Simulation summary

Nb3Ru (Cmcm) / r2SCAN meta-GGA / conventional cell volume (16 atoms) 267.4 Å³ / volume per atom 16.71 Å³
CsH2I (Pmmn) / r²SCAN+rVV10 / conventional cell volume 240.6 Å³ / number of atoms in the cell 8
MoRu3Ge2 (P4/mmm) / DFT (PBEsol) / conventional cell volume 82.34 Å³ / number of formula units Z 1 / volume per atom 13.72 Å³
β-Li3N / HSE06 hybrid DFT / conventional cell volume (Z = 2) 66.48 Å³ / volume per atom 8.310 Å³
BAlN2 (R3m) / PET-OMAD-S (machine-learned potential) / conventional cell volume (hexagonal axes, Z = 6) 195.7 Å³
ZnTi2GeS6 (Pna2_1) / r²SCAN+rVV10 / conventional cell volume 775.2 Å³ / number of atoms in the cell 40 / volume per atom 19.38 Å³
YAl2Si2 (P-3m1) / PET-OMAD-S (machine-learned potential) / conventional cell volume 97.95 Å³ / number of formula units Z 1 / volume per atom 19.59 Å³
Sr4AsI5 (P2/m) / vdW-DF-cx / conventional cell volume 406.3 Å³ / number of atoms in the cell 10